{"formula": "LiSr2Fe2N3", "sg": "C2/c", "case": "(110) surface, ending in FeN over Sr, from the bulk band edges", "xc": "HSE06", "surface electron affinity [eV]": 1.60}
{"formula": "Rb4Zr6CCl18(001) surface", "sg": "C2/m", "case": "Rb2Cl6-terminated, with 3 Zr beneath, from the bulk band edges", "xc": "r2SCAN+rVV10", "surface electron affinity [eV]": 3.61}
{"formula": "germanium ditelluride (GeTe2)", "sg": "I-42d", "case": "(101) face, terminated by a half layer of Te, with Te and Ge beneath, from the bulk band edges", "xc": "r2SCAN+rVV10", "surface electron affinity [eV]": 4.50}
{"formula": "TlTaS3(101) surface", "sg": "Pnma", "case": "S-terminated, with Tl beneath, from the bulk band edges", "xc": "HSE06", "surface electron affinity [eV]": 4.87}